RhCd intermetallic (space group #198) was studied in PET-OMat-S (machine-learned potential), where its volume of the conventional unit cell equals 140.2 Å³ and its number of formula units Z equals 4. barium cadmium oxide (Ba2CdO3) (space group #164) was studied in mBEEF, where its volume of the conventional unit cell equals 110.2 Å³, its number of atoms in the cell equals 6 and its volume per atom equals 18.37 Å³. Within r²SCAN, NbAg2 intermetallic (space group #191) is found to have a volume of the conventional unit cell of 51.40 Å³ and a number of formula units Z of 1. Within PET-OMat-S (machine-learned potential), Ba2ScNbO6 (space group P4/mmm) is found to have a volume of the conventional unit cell (10 atoms) of 145.2 Å³. Within r²SCAN, terbium cobalt arsenide (TbCo2As2) (space group #139) is found to have a volume of the conventional unit cell of 156.9 Å³ and a number of formula units Z of 2. cesium hafnium chloride (space group #225) was studied in r2SCAN+rVV10, where its volume of the conventional unit cell equals 1089 Å³ and its number of formula units Z equals 4. Within r2SCAN+rVV10, platinum carbide (space group #11) is found to have a volume of the conventional unit cell (Z = 40) of 971.2 Å³. Within GGA-PBEsol, Mn3Co2Ni7 intermetallic (space group #47) is found to have a volume of the conventional unit cell (12 atoms) of 127.7 Å³. lead beryllium zinc selenide (PbBe2ZnSe4) (space group #6) was studied in GGA-PBEsol, where its volume of the conventional unit cell equals 176.9 Å³, its number of formula units Z equals 1 and its volume per atom equals 22.11 Å³. Within AM05, cesium sodium phosphide (Cs2NaP) (space group #194) is found to have a volume of the conventional unit cell (8 atoms) of 321.1 Å³. Mg6Cd6PbSn11P24 (space group #5) was studied in HSEsol, where its volume of the conventional unit cell equals 2371 Å³, its number of atoms in the cell equals 96 and its volume per atom equals 24.70 Å³. Within GGA-PBE, molybdenum nickel silicide (MoNiSi4) (space group #12) is found to have a volume of the conventional unit cell of 175.4 Å³ and a number of atoms in the cell of 12. Within r²SCAN, tantalum hafnium tungsten oxide (TaHf2WO8) (space group #35) is found to have a volume of the conventional unit cell (24 atoms) of 289.5 Å³. LaInOTe2 (space group #39) was studied in HSE, where its volume of the conventional unit cell (Z = 4) equals 535.8 Å³ and its volume per atom equals 26.79 Å³. Within GGA-PBE, strontium bismuth oxide (SrBi2O6) (space group #162) is found to have a volume of the conventional unit cell of 149.8 Å³ and a number of formula units Z of 1. KNaLi6Pb2O8 (space group #1) was studied in r2SCAN+rVV10, where its volume of the conventional unit cell equals 211.7 Å³ and its number of formula units Z equals 1.